Calculated properties

When Sm(HSeO3)(SeO3)·2H2O (P212121) is calculated with r2SCAN+rVV10, the Bader partial charge averaged over Sm sites is 2.31 e, the Bader partial charge averaged over H sites is 0.63 e, the Bader partial charge averaged over Se sites is 2.09 e and the Bader partial charge averaged over O sites is -1.20 e.
When PdCu14As (Amm2) is calculated with r2SCAN, the Bader partial charge averaged over Pd sites is -0.35 e, the Bader partial charge averaged over Cu sites is 0.04 e and the Bader partial charge averaged over As sites is -0.25 e.
When AlAu3V12 (Pmmm) is calculated with r2SCAN, the Bader partial charge averaged over V sites is 0.54 e, the Bader partial charge averaged over Au sites is -2.03 e and the Bader partial charge averaged over Al sites is -0.36 e.
When BiRu2Sc (Fm-3m) is calculated with r2SCAN, the Bader partial charge averaged over Sc sites is 1.50 e, the Bader partial charge averaged over Ru sites is -0.83 e and the Bader partial charge averaged over Bi sites is 0.15 e.
We ran r2SCAN on Pd9Fe2Te (P4/mmm) and found that its Bader partial charge averaged over Fe sites is 0.86 e, its Bader partial charge averaged over Pd sites is -0.22 e and its Bader partial charge averaged over Te sites is 0.27 e.
When AlZrMg (P-62m) is calculated with r2SCAN, the Bader partial charge averaged over Mg sites is 1.47 e, the Bader partial charge averaged over Zr sites is 0.59 e and the Bader partial charge averaged over Al sites is -2.06 e.
We ran r2SCAN on In5IrLa3 (P-62m) and found that its Bader partial charge averaged over La sites is 1.37 e, its Bader partial charge averaged over Ir sites is -1.58 e and its Bader partial charge averaged over In sites is -0.51 e.
When Pd8Zn3As2 (Cmmm) is calculated with r2SCAN, the Bader partial charge averaged over Pd sites is -0.22 e, the Bader partial charge averaged over Zn sites is 0.49 e and the Bader partial charge averaged over As sites is 0.14 e.
We ran r2SCAN on GaCo3Zr2 (P63/mmc) and found that its Bader partial charge averaged over Zr sites is 1.37 e, its Bader partial charge averaged over Co sites is -0.68 e and its Bader partial charge averaged over Ga sites is -0.71 e.
When Na3Tl2TaSe6 (C2/m) is calculated with r2SCAN+rVV10, the Bader partial charge averaged over Na sites is 0.86 e, the Bader partial charge averaged over Tl sites is 0.69 e, the Bader partial charge averaged over Ta sites is 1.96 e and the Bader partial charge averaged over Se sites is -0.99 e.
When HfPu3Na4Te8 (R-3m) is calculated with r2SCAN+rVV10, the Bader partial charge averaged over Na sites is 0.85 e, the Bader partial charge averaged over Pu sites is 1.53 e, the Bader partial charge averaged over Hf sites is 1.88 e and the Bader partial charge averaged over Te sites is -1.23 e.
We ran r2SCAN+rVV10 on C11H9BrN2O2 (P-1) and found that its Bader partial charge averaged over C sites is 0.32 e, its Bader partial charge averaged over H sites is 0.19 e, its Bader partial charge averaged over O sites is -1.22 e, its Bader partial charge averaged over N sites is -1.32 e and its Bader partial charge averaged over Br sites is -0.11 e.
We ran r2SCAN+rVV10 on C16H8F4I2N4 (P-1) and found that its Bader partial charge averaged over C sites is 0.31 e, its Bader partial charge averaged over H sites is 0.09 e, its Bader partial charge averaged over N sites is -0.88 e, its Bader partial charge averaged over I sites is 0.30 e and its Bader partial charge averaged over F sites is -0.69 e.
We ran r2SCAN on Ru2V2Ge (R-3m) and found that its Bader partial charge averaged over V sites is 0.89 e, its Bader partial charge averaged over Ru sites is -0.84 e and its Bader partial charge averaged over Ge sites is -0.11 e.
We ran r2SCAN+rVV10 on C16H28N6O18P4Zn2 (P-1) and found that its Bader partial charge averaged over N sites is -1.28 e, its Bader partial charge averaged over H sites is 0.28 e, its Bader partial charge averaged over Zn sites is 1.42 e, its Bader partial charge averaged over C sites is 0.50 e, its Bader partial charge averaged over P sites is 3.63 e and its Bader partial charge averaged over O sites is -1.42 e.
We ran r2SCAN on SrCaMg2In2 (P-3m1) and found that its Bader partial charge averaged over Sr sites is 1.34 e, its Bader partial charge averaged over Ca sites is 1.28 e, its Bader partial charge averaged over Mg sites is 1.15 e and its Bader partial charge averaged over In sites is -2.47 e.
When AlVNb2B8 (P6/mmm) is calculated with r2SCAN, the Bader partial charge averaged over Nb sites is 1.37 e, the Bader partial charge averaged over V sites is 1.32 e, the Bader partial charge averaged over Al sites is 2.35 e and the Bader partial charge averaged over B sites is -0.80 e.
When Ca4In3Si (Pmm2) is calculated with r2SCAN, the Bader partial charge averaged over Ca sites is 1.36 e, the Bader partial charge averaged over In sites is -1.26 e and the Bader partial charge averaged over Si sites is -1.66 e.
When SnNa2H2F8 (C2/m) is calculated with r2SCAN, the Bader partial charge averaged over Na sites is 0.92 e, the Bader partial charge averaged over Sn sites is 2.84 e, the Bader partial charge averaged over H sites is 0.76 e and the Bader partial charge averaged over F sites is -0.77 e.
We ran r2SCAN on V4NbHf (F-43m) and found that its Bader partial charge averaged over Hf sites is 1.06 e, its Bader partial charge averaged over Nb sites is 0.16 e and its Bader partial charge averaged over V sites is -0.30 e.
We ran r2SCAN on Ag4Ca2Ba (Immm) and found that its Bader partial charge averaged over Ba sites is 1.25 e, its Bader partial charge averaged over Ca sites is 1.36 e and its Bader partial charge averaged over Ag sites is -0.99 e.
We ran r2SCAN on Pd5Te6 (C2/m) and found that its Bader partial charge averaged over Pd sites is -0.11 e and its Bader partial charge averaged over Te sites is 0.09 e.
We ran r2SCAN+rVV10 on Ba3SnCl8 (I4/mmm) and found that its Bader partial charge averaged over Ba sites is 1.62 e, its Bader partial charge averaged over Sn sites is 1.41 e and its Bader partial charge averaged over Cl sites is -0.78 e.
We ran r2SCAN on Au2CaBaP2 (P-3m1) and found that its Bader partial charge averaged over Ba sites is 1.36 e, its Bader partial charge averaged over Ca sites is 1.48 e, its Bader partial charge averaged over Au sites is -0.61 e and its Bader partial charge averaged over P sites is -0.82 e.
When Ga12PtLa4 (Im-3m) is calculated with r2SCAN, the Bader partial charge averaged over La sites is 1.31 e, the Bader partial charge averaged over Pt sites is -1.20 e and the Bader partial charge averaged over Ga sites is -0.34 e.
We ran r2SCAN+rVV10 on CeBrCl3 (C2/m) and found that its Bader partial charge averaged over Ce sites is 2.17 e, its Bader partial charge averaged over Br sites is -0.46 e and its Bader partial charge averaged over Cl sites is -0.57 e.
When ZnAuMg (Cmcm) is calculated with r2SCAN, the Bader partial charge averaged over Mg sites is 1.60 e, the Bader partial charge averaged over Au sites is -1.75 e and the Bader partial charge averaged over Zn sites is 0.15 e.
We ran r2SCAN on Au4Cu3Pt (C2/m) and found that its Bader partial charge averaged over Pt sites is -0.30 e, its Bader partial charge averaged over Cu sites is 0.33 e and its Bader partial charge averaged over Au sites is -0.18 e.
We ran r2SCAN on CsYW2O8 (P-3m1) and found that its Bader partial charge averaged over Cs sites is 0.91 e, its Bader partial charge averaged over Y sites is 2.35 e, its Bader partial charge averaged over W sites is 2.95 e and its Bader partial charge averaged over O sites is -1.15 e.
We ran r2SCAN+rVV10 on Ga3Bi5Cl12 (R-3c) and found that its Bader partial charge averaged over Bi sites is 0.48 e, its Bader partial charge averaged over Ga sites is 1.65 e and its Bader partial charge averaged over Cl sites is -0.61 e.
We ran r2SCAN on Zr4In3 (P6/mmm) and found that its Bader partial charge averaged over Zr sites is 0.68 e and its Bader partial charge averaged over In sites is -0.91 e.
We ran r2SCAN+rVV10 on C24H44Cu2O10 (P-1) and found that its Bader partial charge averaged over Cu sites is 1.20 e, its Bader partial charge averaged over H sites is 0.02 e, its Bader partial charge averaged over C sites is 0.37 e and its Bader partial charge averaged over O sites is -1.20 e.